Simulation summary

RbBiNiCl6 (space group P312, #149) by r2SCAN+U+rVV10 -> m_e* in the ab plane 17 m_e, electron effective mass along c 14 m_e
KNa2Np3Se6 (space group C2/m, #12) by r2SCAN+rVV10 -> energy above the convex hull 13 meV atom⁻¹, energy of cohesion 4.59 eV atom⁻¹, calculated density 6.26 g/cm³
Er2OBr3 (space group C2/m, #12) by r2SCAN+rVV10 shifted to the HSE06 gap -> static refractive index n(0) 2.30, optical dielectric constant 5.29, double refraction at long wavelengths 0.178, Δn(589 nm) 0.531, direct optical absorption onset E_onset at 1 μm⁻¹ 1.68 eV
AuAlSe2 (space group Ibam, #72) by r2SCAN+rVV10 -> per-axis rms displacement of Au atoms from equilibrium at 298 K 0.136 Å, per-axis rms displacement of Al atoms from equilibrium at 298 K 0.116 Å, per-axis rms displacement of Se atoms from equilibrium at 298 K 0.117 Å